| Crystal | Symmetry | Method | Result |
|---|---|---|---|
| AcRh | Cmcm | GGA-PBE | conventional cell volume (Z = 4) 209.9 Å³ |
| Sc6CoCu5 | Immm | r²SCAN | unit-cell volume (Z = 2) 402.0 Å³; volume per atom 16.75 Å³ |
| NpFrSe2 | P63/mmc, No. 194 | r2SCAN+rVV10 | conventional cell volume (Z = 2) 277.9 Å³ |
| PtTa | Cmcm, No. 63 | r²SCAN | unit-cell volume (Z = 4) 132.7 Å³ |
| Mg4SrBa | F-43m, No. 216 | GGA-PBEsol | unit cell volume 757.4 Å³; number of formula units Z 4; volume per atom 31.56 Å³ |
| CdBa2 | I4/mmm, No. 139 | r²SCAN | cell volume V (Z = 2) 284.7 Å³; volume per atom 47.45 Å³ |
| Zr3SrC2N2 | R-3m, No. 166 | r²SCAN | conventional cell volume (hexagonal axes, Z = 3) 331.4 Å³; volume per atom 13.81 Å³ |
| IrBaCl6 | C2/c, No. 15 | r2SCAN+rVV10 | volume of the conventional unit cell 839.4 Å³; number of atoms in the cell 32 |
| Ga3P2N | I-4m2, No. 119 | WC | unit cell volume (12 atoms) 202.5 Å³ |
| Ga2Rh3Ca | P6/mmm, No. 191 | GGA-PBEsol | unit cell volume 101.2 Å³; number of formula units Z 1 |
| Ba2CaO2I2 | I4/mmm | r²SCAN | unit cell volume 391.4 Å³; number of formula units Z 2; volume per atom 27.96 Å³ |
| AlSiCN | P3m1 | r2SCAN+rVV10 | unit cell volume 41.40 Å³; number of formula units Z 1; volume per atom 10.35 Å³ |
| Na2CoH5 | P4/mmm | r²SCAN | unit cell volume 81.76 Å³; number of formula units Z 1; volume per atom 10.22 Å³ |
| W2NbSSe5 | Cm, No. 8 | r2SCAN+D3(BJ) | cell volume V (Z = 2) 369.3 Å³; volume per atom 20.52 Å³ |
| FePd3Al4 | P4/mmm | GGA-PBEsol | volume of the conventional unit cell 107.0 Å³; number of formula units Z 1 |
| Ti6O | Cmmm, No. 65 | HSE12 | conventional cell volume (14 atoms) 206.9 Å³; volume per atom 14.78 Å³ |
| GaZn2Mn3 | P-3m1, No. 164 | r²SCAN | unit cell volume 84.96 Å³; number of formula units Z 1 |
| Y2Nb3Ge4 | P21/c | r²SCAN | volume of the unit cell 339.5 Å³; number of formula units Z 2 |
| D024 ZrPd3 | P63/mmc | EAM (force field) | unit cell volume (Z = 4) 274.3 Å³; volume per atom 17.14 Å³ |
| germanium | - | GGA-PBE | unit-cell volume 192.6 Å³; number of atoms in the cell 8; volume per atom 24.08 Å³ |
| Ga4Te3S | P3m1, No. 156 | PBE+D3(BJ) | volume of the conventional unit cell 222.5 Å³; number of atoms in the cell 8 |
| Na3CoO2 | P42/mnm | r²SCAN | cell volume V (Z = 4) 398.7 Å³ |
| Pt2Te2Se | R-3m, No. 166 | r2SCAN+rVV10 | unit-cell volume (hexagonal axes) 683.7 Å³; number of atoms in the cell 30 |
| ErSiO | P-3m1 | r2SCAN+rVV10 | unit cell volume (Z = 2) 101.2 Å³; volume per atom 16.86 Å³ |